Computed values

barium yttrium chloride (BaY2Cl8) (C2/c, monoclinic)
functional: r2SCAN+rVV10
energy above hull: 32 meV/atom
cohesive energy: 4.72 eV/atom
density: 3.39 g/cm³

zinc tetracyanonickelate(II) (P42/mcm, tetragonal)
functional: r2SCAN
energy above hull: 239 meV/atom
cohesive energy: 5.41 eV/atom
density: 2.13 g/cm³

ordered Mg0.4Cd0.6Se (I-4m2, tetragonal)
functional: r2SCAN+rVV10
energy above hull: 12 meV/atom
cohesive energy: 3.13 eV/atom
density: 4.73 g/cm³

sodium copper thorium sulfide (NaCuThS3) (Cmcm, orthorhombic)
functional: r2SCAN
energy above hull: 4 meV/atom
cohesive energy: 4.90 eV/atom
density: 5.06 g/cm³
formation energy with spin-orbit coupling: -1.600 eV/atom

Rb2MgCdCl6 (R-3m)
functional: r2SCAN+rVV10
energy above hull: 18 meV/atom
cohesive energy: 3.32 eV/atom
density: 3.24 g/cm³

strontium copper platinum oxide (Sr3CuPtO6) (C2/c, monoclinic)
functional: r2SCAN
energy above hull: 0.0 meV/atom
cohesive energy: 5.00 eV/atom
density: 6.74 g/cm³
formation energy with spin-orbit coupling: -2.102 eV/atom

CsY(NH2)4 (C2/c)
functional: r2SCAN
energy above hull: 0.0 meV/atom
cohesive energy: 3.67 eV/atom
density: 2.69 g/cm³

GdOS (Cmce)
functional: r2SCAN
energy above hull: 23 meV/atom
cohesive energy: 6.10 eV/atom
density: 6.61 g/cm³

calcium magnesium chloride (Ca2MgCl6) (C2/m, monoclinic)
functional: r2SCAN+rVV10
energy above hull: 41 meV/atom
cohesive energy: 4.14 eV/atom
density: 2.26 g/cm³

BaMoO4 (I41/amd)
functional: r2SCAN
energy above hull: 35 meV/atom
cohesive energy: 5.90 eV/atom
density: 4.30 g/cm³
experiment: BaMoO4 (I41/a): density 4.975 g/cm³ (298 K)

C8H20AlNO (P-1, triclinic)
functional: r2SCAN+rVV10
energy above hull: 201 meV/atom
cohesive energy: 4.10 eV/atom
density: 1.14 g/cm³

potassium manganese scandium sulfide (K3MnSc2S6) (C2/m, monoclinic)
functional: r2SCAN
energy above hull: 40 meV/atom
cohesive energy: 4.34 eV/atom
density: 2.80 g/cm³

RuSbAs (Pmn21, orthorhombic)
functional: r2SCAN
energy above hull: 23 meV/atom
cohesive energy: 4.25 eV/atom
density: 8.61 g/cm³
formation energy with spin-orbit coupling: -0.344 eV/atom
experiment: RuSbAs (loellingite, Pnnm): density 8.45 g/cm³ (298 K)

AlGeO3 (P-31m, trigonal)
functional: r2SCAN
energy above hull: 19 meV/atom
cohesive energy: 5.66 eV/atom
density: 4.21 g/cm³

iron vanadium fluoride (FeVF6) (R-3, rhombohedral)
functional: r2SCAN+U
energy above hull: 1 meV/atom
density: 3.66 g/cm³

Cs2MnTiTe4 (Fddd)
functional: r2SCAN+rVV10
energy above hull: 12 meV/atom
cohesive energy: 3.52 eV/atom
density: 4.54 g/cm³
formation energy with spin-orbit coupling: -1.019 eV/atom